Task: estimate the DFT (PBE) result for K2S in Fm-3m.
Answer: cell volume V (12 atoms) 411.0 Å³ and volume per atom 34.25 Å³

Task: estimate the r2SCAN+rVV10 result for Cl9 Nb2 S4 Tl5 in Immm.
Answer: unit-cell volume (Z = 2) 1024 Å³ and volume per atom 25.61 Å³